DFT results

r²SCAN predicts that Fe3Co4Si (I4/mmm) has a G-modulus of 121 GPa and a Young's modulus of 305 GPa.
r²SCAN+rVV10 predicts that Ba$_{2}$CuSi (R3m) has a G-modulus of 6.2 GPa, a Young's modulus of 16.0 GPa, a negative ratio of transverse to axial strain of 0.30, a mass density of 4.21 g/cm3, an inverse volume compressibility of 13.0 GPa and a universal anisotropy index A^U of 18.
r²SCAN predicts that Ta$_{2}$NbGe$_{6}$ (C222) has a G-modulus of 118 GPa, a Young's modulus of 284 GPa, a negative ratio of transverse to axial strain of 0.21, a mass density of 10.2 g/cm3, an inverse volume compressibility of 159 GPa and a universal anisotropy index A^U of 0.10.
r²SCAN gives VPd$_{4}$Cu$_{3}$ (Im$\bar{3}$m) a G-modulus of 45 GPa and a Young's modulus of 125 GPa.
r²SCAN predicts that NbNi$_{4}$P$_{16}$ (C2/c) has a G-modulus of 88.3 GPa, a Young's modulus of 216 GPa, a negative ratio of transverse to axial strain of 0.23, a mass density of 4.41 g/cm3, an inverse volume compressibility of 131 GPa and a universal anisotropy index A^U of 0.06.
r²SCAN predicts that MgMnCu$_{4}$Zn$_{2}$ (P4/mmm) has a G-modulus of 36.5 GPa, a Young's modulus of 98.7 GPa, a negative ratio of transverse to axial strain of 0.35, a mass density of 7.31 g/cm3, an inverse volume compressibility of 111 GPa and a universal anisotropy index A^U of 12.
r²SCAN predicts that CaCdHf2O6 (Pmc21) has a G-modulus of 89 GPa and a Young's modulus of 229 GPa.
r²SCAN predicts that BaMg9Zn3 (C2/m) has a G-modulus of 27.6 GPa, a Young's modulus of 67.5 GPa, a negative ratio of transverse to axial strain of 0.22, a mass density of 3.16 g/cm3, an inverse volume compressibility of 40.6 GPa and a universal anisotropy index A^U of 0.65.